Calculated properties

HSE06 predicts that a Fe-on-Al substitution in amorphous Al50N50 (remark: this method missed its lab check in oxides; a learned potential made the glass; only 3 of 6 sites gave a value) has a standard deviation over sites of the vertical level above valence band (charge 0 to +1) of 0.19 eV.
HSE06 predicts that a Ce_In center in InGaZnO₄ glass (remark: this method missed its lab check; a learned potential made the glass; often inside a band) has a standard deviation over sites of the vertical level above valence band (charge +1 to 0) of 0.13 eV.